Task: estimate the r2SCAN+rVV10 result for Nb3PtO8 [Cm].
Answer: volume of the conventional unit cell (24 atoms) 331.1 Å³